r2SCAN+rVV10 predicts that C4H10N2S (space group P21/c) has a me* (DOS) of 8.8 m_0, a conduction band effective density of states Nc at 300 K of 6.6e+20 cm⁻³, an energy of the next conduction band above the lowest one of 0.00 eV, a valence-band hole effective mass of 2.6 m_0, a hole density-of-states effective mass of 4.0 m_0 and a NV (300 K) of 2e+20 cm⁻³. r2SCAN gives triclinic Li2CuHgCl6 (space group P1, #1) a me* (DOS) of 10 m_0, a conduction band effective density of states Nc at 300 K of 8.1e+20 cm⁻³, a gap to the next-higher conduction band in the same spin channel of 1.67 eV, a valence-band hole effective mass of 11 m_0, a hole density-of-states effective mass of 8.3 m_0 and a NV (300 K) of 6e+20 cm⁻³. r2SCAN gives tetragonal Li2CuScO4 (space group I-4m2, #119) a me* (DOS) of 2.3 m_0, a conduction band effective density of states Nc at 300 K of 8.6e+19 cm⁻³, a gap to the next-higher conduction band in the same spin channel of 0.50 eV, a valence-band hole effective mass of 0.78 m_0, a hole density-of-states effective mass of 1.4 m_0 and a NV (300 K) of 4.1e+19 cm⁻³. r2SCAN gives tetragonal RbLiS (space group P4/nmm, #129) a me* (DOS) of 0.36 m_0, a conduction band effective density of states Nc at 300 K of 5.4e+18 cm⁻³, an energy of the next conduction band above the lowest one of 0.44 eV, a valence-band hole effective mass of 1.6 m_0, a hole density-of-states effective mass of 3.3 m_0 and a NV (300 K) of 1.5e+20 cm⁻³. r2SCAN predicts that RbEr(SO4)2 (space group P-3) has a me* (DOS) of 0.56 m_0, a conduction band effective density of states Nc at 300 K of 1.1e+19 cm⁻³, an energy of the next conduction band above the lowest one of 0.37 eV, a valence-band hole effective mass of 9.9 m_0, a hole density-of-states effective mass of 19 m_0 and a NV (300 K) of 2.2e+21 cm⁻³. r2SCAN predicts that monoclinic AgCrHfS4 (space group P2/m, #10) has a me* (DOS) of 1.9 m_0, a conduction band effective density of states Nc at 300 K of 6.5e+19 cm⁻³, a gap to the next-higher conduction band in the same spin channel of 0.07 eV, a valence-band hole effective mass of 0.54 m_0, a hole density-of-states effective mass of 0.81 m_0 and a NV (300 K) of 1.8e+19 cm⁻³. r2SCAN+rVV10 gives triclinic Rb2NbS3 (space group P-1, #2) a me* (DOS) of 2.5 m_0, a conduction band effective density of states Nc at 300 K of 1e+20 cm⁻³, an energy of the next conduction band above the lowest one of 0.40 eV, a valence-band hole effective mass of 5.5 m_0, a hole density-of-states effective mass of 7.5 m_0 and a NV (300 K) of 5.2e+20 cm⁻³. r2SCAN predicts that hexagonal Ag8Cr3O12I2 (space group P6_3/m, #176) has a me* (DOS) of 8.1 m_0, a conduction band effective density of states Nc at 300 K of 5.8e+20 cm⁻³, an energy of the next conduction band above the lowest one of 0.00 eV, a valence-band hole effective mass of 2.3 m_0, a hole density-of-states effective mass of 3.7 m_0 and a NV (300 K) of 1.8e+20 cm⁻³. r2SCAN+U gives rhombohedral TlV(SO4)2 (space group R-3, #148) a me* (DOS) of 5.5 m_0, a conduction band effective density of states Nc at 300 K of 3.2e+20 cm⁻³, a gap to the next-higher conduction band in the same spin channel of 1.96 eV, an exchange splitting between the conduction band minima of the two spin channels of 1.30 eV, a valence-band hole effective mass of 6.2 m_0 and a hole density-of-states effective mass of 8.2 m_0. r2SCAN predicts that Cd2Sb2O7 (space group Imma) has a me* (DOS) of 0.23 m_0, a conduction band effective density of states Nc at 300 K of 2.7e+18 cm⁻³, an energy of the next conduction band above the lowest one of 3.29 eV, a valence-band hole effective mass of 2.2 m_0, a hole density-of-states effective mass of 2.1 m_0 and a NV (300 K) of 7.7e+19 cm⁻³. r2SCAN+U+rVV10 gives monoclinic Hg2CrF8 (space group C2/m, #12) a me* (DOS) of 7.7 m_0, a conduction band effective density of states Nc at 300 K of 5.4e+20 cm⁻³, a gap to the next-higher conduction band in the same spin channel of 1.39 eV, an exchange splitting between the conduction band minima of the two spin channels of 1.17 eV, a valence-band hole effective mass of 2.8 m_0 and a hole density-of-states effective mass of 5.9 m_0. r2SCAN predicts that Sr2PaVS6 (space group P21/c) has a me* (DOS) of 7.8 m_0, a conduction band effective density of states Nc at 300 K of 5.4e+20 cm⁻³, a gap to the next-higher conduction band in the same spin channel of 0.00 eV, an exchange splitting between the conduction band minima of the two spin channels of 0.78 eV, a valence-band hole effective mass of 2.5 m_0 and a hole density-of-states effective mass of 2.8 m_0. r2SCAN gives tetragonal AgCu2VSe4 (space group P-42m, #111) a me* (DOS) of 3.3 m_0, a conduction band effective density of states Nc at 300 K of 1.5e+20 cm⁻³, an energy of the next conduction band above the lowest one of 0.09 eV, a valence-band hole effective mass of 0.76 m_0, a hole density-of-states effective mass of 1.5 m_0 and a NV (300 K) of 4.7e+19 cm⁻³. r2SCAN+rVV10 predicts that Tl4Y3NpS8 (space group R-3m) has a me* (DOS) of 1.1 m_0, a conduction band effective density of states Nc at 300 K of 2.9e+19 cm⁻³, a gap to the next-higher conduction band in the same spin channel of 0.09 eV, a valence-band hole effective mass of 2.0 m_0, a hole density-of-states effective mass of 4.5 m_0 and a NV (300 K) of 2.4e+20 cm⁻³. r2SCAN predicts that monoclinic SrScBS4 (space group P2_1/m, #11) has a me* (DOS) of 1.4 m_0, a conduction band effective density of states Nc at 300 K of 4.3e+19 cm⁻³, an energy of the next conduction band above the lowest one of 0.49 eV, a valence-band hole effective mass of 0.78 m_0, a hole density-of-states effective mass of 1.2 m_0 and a NV (300 K) of 3.4e+19 cm⁻³. r2SCAN+rVV10 predicts that triclinic C19H14F3OP (space group P-1, #2) has a me* (DOS) of 6.9 m_0, a conduction band effective density of states Nc at 300 K of 4.5e+20 cm⁻³, an energy of the next conduction band above the lowest one of 0.01 eV, a valence-band hole effective mass of 10 m_0, a hole density-of-states effective mass of 8.1 m_0 and a NV (300 K) of 5.8e+20 cm⁻³.